{"formula": "Pb6S5Se", "sg": "C2/m", "xc": "r²SCAN", "unit-cell volume (Z = 2) [Å³]": 650.9}